Calculated properties

Sr2HfO4 (No. 138) by r²SCAN → volume 15.2 Å³/atom
SrYCr2O8 (No. 22) by r2SCAN+U → conduction-band effective mass 3.30 m₀
CaZrIrO6 (No. 163) by r²SCAN → average net Bader charge per Ca atom 1.67 e, average net Bader charge per Zr atom 2.66 e, average net Bader charge per Ir atom 2.29 e, average net Bader charge per O atom -1.10 e
a-Al0.4O0.6, hydrogen substitutional on oxygen, site average by HSE06 (remark: this method failed its lab check; a learned potential made the glass) → effective on-site correlation energy U at charge 0 -0.85 eV
Ca2Ag2Si (No. 71) by r²SCAN → average net Bader charge per Ca atom 1.37 e, average net Bader charge per Ag atom -0.85 e, average net Bader charge per Si atom -1.04 e
rubidium hexafluoroiridate(V) (No. 2) by r²SCAN → conduction-band density-of-states effective mass 25 m₀, electron effective density of states (Nc) at 300 K 3.1e+21 cm^-3, energy offset of the next same-spin conduction band 0.00 eV, DOS effective mass m*_DOS (holes) 28 m₀, effective density of states at the valence band edge at 300 K 3.8e+21 cm^-3, energy separation to the next valence band of the same spin 0.49 eV
Ni12InSb3 (No. 123), 121Sb Mössbauer spectrum by r²SCAN → mean IS (vs. InSb) 2.97 mm/s
Ba5PdAg2O (No. 36) by r²SCAN → electric field gradient Vzz at O -1.05 ×10²¹ V/m², EFG asymmetry parameter η at the O site 0.02, size of the O NMR quadrupolar coupling CQ 0.649 MHz, highest-frequency O NQR line 0.195 MHz
C14H14IN3 (P-1) by r2SCAN+rVV10 → conduction-band effective mass 3.60 m₀
alpha-triphosphorus pentanitride (No. 15) by r²SCAN → maximum phonon wavenumber 1537 cm^-1, highest zone-centre LO frequency 1537 cm^-1, average phonon frequency 641 cm^-1, Debye temperature θD from the average phonon frequency 1229 K, largest frequency gap in the phonon band structure 116 cm^-1, zero-point vibrational energy (ZPVE) 119.1 meV/atom
CoIrSi (No. 129) by r²SCAN → bulk resistivity times mean free path along the axis where the product is largest 19.8 ×10⁻¹⁶ Ω m², transport spin polarization 45 %
Cd2FeSbO6 (No. 146), neutral vacancy on the oxygen sublattice by r2SCAN+U → vacancy-induced Δμ_tot 0.00 μB
Sr4Nb2O9 (C2/c) by HSE06 → computed band gap Eg 4.53 eV
BaSrGe (No. 62), negative charge carriers (e⁻) by HSE06 with spin–orbit coupling → S (600 K, doping 1e+18 cm⁻³) -280 μV/K, S (600 K, doping 1e+19 cm⁻³) -219 μV/K, S (600 K, doping 1e+20 cm⁻³) -87 μV/K
LiVO2(OH)2 (No. 1) by r2SCAN+rVV10 → formation energy -1.94 eV/atom
RhCu7 (No. 225) by PBEsol → volume 11.7 Å³/atom